DFT results

r2SCAN with HSE06 band edges run on TiSn9O20 in C2/m, Ti vacancy, in the growth that favours it most finished: defect formation energy at mid-gap = 8.71 eV